Calculated properties

[r²SCAN+rVV10] Br4Na2Pb in Cmmm, #65: volume of the unit cell = 424.2 Å³, number of atoms in the cell = 14
[HSEsol] Al5Cu3NiRh in P4mm, #99: volume of the unit cell (Z = 1) = 126.1 Å³